Simulation summary

| Compound | Space group | Theory | Result |
|---|---|---|---|
| SrZn4O5 | P3m1 | r²SCAN | volume of the conventional unit cell 267.8 Å³; number of formula units Z 2 |
| wurtzite mercury sulfide | - | vdW-DF3-opt1 | volume of the conventional unit cell 103.6 Å³; number of formula units Z 2; volume per atom 25.91 Å³ |